Simulation summary

Interstitial Cu in fibrous red phosphorus (P) (growth conditions giving the lowest defect formation energy) was studied in r²SCAN+rVV10 with HSE06 band edges, where its ΔE_f(q = +1) with the Fermi energy at the VBM equals -0.28 eV, its ΔE_f(q = 0) with the Fermi energy at the VBM equals 1.88 eV and its ΔE_f(q = -1) with the Fermi energy at the VBM equals 3.89 eV.